Simulation summary

Compound, Space group, Method, Remark, Result
Co11ZnGa24, "I4/mmm, tetragonal", DFT-r2SCAN, -, unit cell volume 1070 Å³; number of formula units Z 2
Li3GaTe4, "I-42m, tetragonal", PET-OMat-S (machine-learned potential), -, unit cell volume 473.1 Å³; number of atoms in the cell 16; volume per atom 29.57 Å³
NaZr3Pd2N, "Fd-3m, cubic", DFT-PBEsol, -, unit cell volume (112 atoms) 1830 Å³; volume per atom 16.34 Å³
ScTaC2, "R-3m, rhombohedral", PET-OMAD-S (machine-learned potential), -, unit cell volume (hexagonal axes) 137.3 Å³; number of atoms in the cell 12; volume per atom 11.44 Å³
CsHfHTe2, "P2_1/m, monoclinic", r2SCAN+rVV10, -, unit cell volume 314.7 Å³; number of formula units Z 2
VAu2, Immm, DFT-HSE06, not the ground state; doubtful: it relaxed to a cell whose proportions differ from the given one's by over 8%, unit cell volume 103.4 Å³; number of formula units Z 2
LaYCu2S4, "P-3m1, trigonal", DFT-r2SCAN, -, unit cell volume (8 atoms) 220.3 Å³
RbBiRu2O6, "P4/mmm, tetragonal", DFT-PBE, -, unit cell volume (Z = 1) 125.5 Å³